{"compound": "C18H48GeSi4", "space_group": "R3", "method": "r2SCAN+rVV10", "shear modulus [GPa]": 5.4, "Young's modulus [GPa]": 13.8, "Poisson ratio": 0.28, "density [g/cm³]": 1.19, "hydrostatic bulk modulus [GPa]": 10.2, "universal anisotropy index": 0.96}
{"compound": "Mg2Ni6Si5", "space_group": "Pm-3", "method": "r2SCAN", "shear modulus [GPa]": 80, "Young's modulus [GPa]": 207}
{"compound": "SrRhZn3", "space_group": "P4/nmm", "method": "r2SCAN", "shear modulus [GPa]": 22.6, "Young's modulus [GPa]": 60.5, "Poisson ratio": 0.34, "density [g/cm³]": 6.24, "hydrostatic bulk modulus [GPa]": 59.3, "universal anisotropy index": 2.2}
{"compound": "MgSb4Se7", "space_group": "C2/m", "method": "r2SCAN+rVV10", "shear modulus [GPa]": 19, "Young's modulus [GPa]": 47}
{"compound": "Ca3Cu2In3", "space_group": "C2/m", "method": "r2SCAN", "shear modulus [GPa]": 20.5, "Young's modulus [GPa]": 53.1, "Poisson ratio": 0.29, "density [g/cm³]": 5.01, "hydrostatic bulk modulus [GPa]": 41.6, "universal anisotropy index": 2.4}
{"compound": "Al3TiZr2", "space_group": "P6_3/mmc", "method": "r2SCAN", "shear modulus [GPa]": 67}
{"compound": "CrPd9Sn2", "space_group": "P4/mmm", "method": "r2SCAN", "shear modulus [GPa]": 53.1, "Young's modulus [GPa]": 144, "Poisson ratio": 0.36, "density [g/cm³]": 11.1, "hydrostatic bulk modulus [GPa]": 166, "universal anisotropy index": 0.98}
{"compound": "InIrNiZr", "space_group": "F-43m", "method": "r2SCAN", "shear modulus [GPa]": 56.2, "Young's modulus [GPa]": 153, "Poisson ratio": 0.36, "density [g/cm³]": 11.5, "hydrostatic bulk modulus [GPa]": 179, "universal anisotropy index": 2.2}